Computed values

Sr3Mn4O9 (P-6m2); r²SCAN+U; volume of the conventional unit cell 199.2 Å³; number of atoms in the cell 16
Hf2PdSb3 (P-4m2); PET-OMat-S (machine-learned potential); volume of the conventional unit cell (Z = 1) 134.0 Å³
V3Co3GaGe2 (P-62m); r2SCAN; volume of the conventional unit cell (9 atoms) 117.3 Å³
LaRhP (I41md); LDA; volume of the conventional unit cell (12 atoms) 235.2 Å³; volume per atom 19.60 Å³
Rb2KIrBr6 (Fm-3m); rev-vdW-DF2; volume of the conventional unit cell (Z = 4) 1362 Å³
MgAg2La (Fm-3m); r2SCAN; volume of the conventional unit cell (Z = 4) 377.2 Å³
h-WO3 (P6/mmm); HSE06; volume of the conventional unit cell 178.3 Å³; number of atoms in the cell 12; volume per atom 14.86 Å³
TaBO4 (I41/amd); PBE; volume of the conventional unit cell (24 atoms) 217.4 Å³